* Zr3W2GaC4 (No. 194), partner: Cu(111): r2SCAN+rVV10 DFT (r2SCAN+rVV10) work of adhesion to the copper (111) surface 4.55 J m⁻²